Calculated properties

- Ca2Ni2In (space group Immm): r²SCAN (remark: metallic, and in good metals electrons carry most of the heat) Pugh ratio (K/G) 2.33, longitudinal sound velocity 4.45 km/s, sound velocity vT (shear mode) 2.32 km/s, average sound velocity 2.60 km/s, Debye temperature TD 281 K, κL,min 0.67 W/(m·K)
- Al4NP3 (space group P-4m2): GFN1-xTB (tight binding) C44 45.23 GPa, Hill-averaged Poisson ratio 0.291, theoretical Vickers hardness (Hv, empirical model) 5.396 GPa, polycrystalline P-wave velocity 7.198 km/s, vt (polycrystal) 3.909 km/s, Debye temperature (elastic) 486.0 K
- BiTiGeO6 (space group P-31c): r²SCAN formation energy per atom -2.02 eV atom⁻¹
- Sr2ZnGa (space group P21/m): r²SCAN absorption cross section per unit volume of a small sphere in water from 400 to 700 nm 32 μm²/μm³, absorption cross section per unit volume of a small sphere in water from 700 to 1350 nm 7.9 μm²/μm³
- Cmce Ga(001) on P-4m2 AlGaAs2(100) [zincblende (110)]: r²SCAN+rVV10 shortest film–substrate distance 2.46 Å, interface dipole -0.458 eV
- CuFe(BO3)2 (space group R-3): r²SCAN+U maximum magnetic moment on an individual atom 4.01 μ_B, magnetic polarization J 0.40 T, lowest energy among non-FM spin configurations, referenced to FM -153 meV per magnetic atom
- Ti2IrAl5 (space group C222): PBEsol Debye temperature (elastic) 452.7 K
- La2MnRh3As4 (space group P-4m2): r²SCAN Vzz(La) -1.07 ×10²¹ V/m², EFG asymmetry (La) 0.14, absolute value of the nuclear quadrupole coupling constant of lanthanum 5.31 MHz, max. NQR freq. (La) 1.14 MHz, Vzz(Mn) -0.27 ×10²¹ V/m², EFG asymmetry (Mn) 0.92
- Pd4Ga3Ge (space group R3): revTPSS magnetic moment per atom 0.00 μ_B/atom
- Nb6MoCr (space group I4/mmm), manganese atom occupying a chromium lattice site (MnCr), 1 out of 4: r²SCAN DOS within ~0.4 eV of EF 1.061 states/eV per atom
- CoCrO4 (space group Cmcm): r²SCAN+U coefficient of thermal expansion (CTE) in the a direction at 300 K 5.9 ×10⁻⁶ K⁻¹, thermal expansion coefficient along the b axis at 300 K 8.7 ×10⁻⁶ K⁻¹, coefficient of thermal expansion (CTE) in the c direction at 300 K 14.9 ×10⁻⁶ K⁻¹
- CeH2CP2O6 (space group C2/m), absolute temperature 600 K: r²SCAN+U cutoff frequency for 50% of the phonon heat transport in 100 nm grains 58 1/cm
- Sc4PdInAl2 (space group R-3m): r²SCAN Sc 3d orbital occupancy per atom 1.9, occupied Sc 3d band center relative to the Fermi level -1.97 eV, Pd 4d orbital occupancy per atom 9.2, occupied Pd 4d band center relative to the Fermi level -3.52 eV, In 5s orbital occupancy per atom 1.2, occupied In 5s band center relative to the Fermi level -6.36 eV
- La3NiRh6Pt2 (space group R-3m): r²SCAN product of resistivity and electron mean free path along the least favourable axis 22.1 ×10⁻¹⁶ Ω m²
- ScCoNi3As4 (space group R3m): r²SCAN+rVV10 formation energy per atom -0.50 eV atom⁻¹
- PtGe2Te2Se2 (space group C2/m), electrons: r²SCAN + SOC (remark: The undoped crystal's own electrons and holes change the coefficient by 10 μV/K or more up to 10¹⁸ per cm³ at 300 K, up to 10¹⁹ at 600 K and up to 10²⁰ at 900 K, and the second set's often at heavier doping and lower temperature too. Those values hang on the gap, and on giving electrons and holes the same relaxation time. r2SCAN usually makes a gap too narrow. HSE06 gives these bands a gap of 0.40 eV) Seebeck coefficient (1e+18 cm⁻³ doping, 300 K) -203 μV K⁻¹, Seebeck coefficient (1e+19 cm⁻³ doping, 300 K) -139 μV K⁻¹, Seebeck coefficient (1e+20 cm⁻³ doping, 300 K) -109 μV K⁻¹, Seebeck coefficient (1e+21 cm⁻³ doping, 300 K) -48 μV K⁻¹